Calculated properties

Q: What does r2SCAN give for Na₂GeO₃ (Cmc2₁)?
A: The volume of the conventional unit cell is 328.6 Å³ and the number of formula units Z is 4.